Compound, Space group, Theory, Unit-cell volume (Z = 1) [Å³]
In₇GeCAs₇S₃₂, "P1, #1", DFT-r2SCAN, 1229